Calculated properties

Task: estimate the HSE06+D3 result for hexagonal ordered GaSe0.75S0.25 [P6_3mc, hexagonal] (under 6 GPa).
Answer: V/N 21 Å³ per atom